Calculated properties

* Ni3Co6NbTi2 [R3m], (11-20) in-plane biaxial strain of -1%: HSE06 (remark: doubtful: the average over energy may be far from the value at the Fermi level itself, and can even change the other way) density of states within about 0.4 eV of the Fermi energy 0.481 states/eV per atom
* CaYPd4Ga2 [P-6m2]: r²SCAN average volume per atom 18.9 Å^3/atom
* Cu2ZnSnS4 [I-4], +3% uniaxial strain along [001], other dimensions held: HSE12s lowest zone-center optical phonon frequency (negative if imaginary) 75.68 cm⁻¹
* Co2SnGe [P21/c]: r²SCAN shear modulus G 64.8 GPa, tensile modulus 169 GPa, Poisson ratio 0.31, crystallographic density Dx 8.81 g/cc, B 138 GPa, universal anisotropy 1.2
* La3RhPt2In3 [P-62m]: r²SCAN energy width ΔE of the hyperbolic window 0.00 eV, interband ε2 averaged over 800–2500 nm 30
* Co2Fe [P2/m]: r²SCAN Fermi-level DOS projected onto Fe 3d orbitals (per eV per Fe atom) 0.42, Fermi-level DOS projected onto Co 3d orbitals (per eV per Co atom) 0.70
* In2CuAgS4 [P21]: ensemble Monte Carlo (on r2SCAN's valleys corrected by HSE06) (v_peak − vd(2E_peak))/v_peak for electrons 28 %, electron peak velocity v_peak 1.89 10⁷ cm/s, electric field to reach 90% of the maximum electron drift velocity 21 kV/cm, Monte Carlo electron mobility along the field 1300 cm² V⁻¹ s⁻¹, electron peak-velocity field 29 kV/cm, average energy per electron in an electric field of 100 kV/cm 0.915 eV
* YEr2K3S6 [C2/m]: r2SCAN+rVV10 shifted to the HSE06 gap refractive index n (λ → ∞) 2.15, electronic contribution to the dielectric constant 4.61, index of refraction at 589 nm 2.24, Δn (long-wavelength limit) 0.096, refractive-index anisotropy at 589 nm 0.120, Abbe number 16
* Ta3O7F [Cmmm]: r2SCAN+D4 magnetization M 0.00 μB/atom
* W2N [P63/mmc]: r²SCAN bulk modulus 375 GPa
* BeCN2 [I-42d], P_N: HSE06 (0/-2) defect level above the top of the valence band 3.99 eV, (0/-2) defect level below the bottom of the conduction band 1.82 eV
* α-Si3N4 [P31c], B_Si, Wyckoff position 6c at (0.09, 0.83, 0.29): r2SCAN with HSE06 band edges N_unpaired (q = +1) 2, N_unpaired (q = 0) 1, N_unpaired (q = -1) 0.00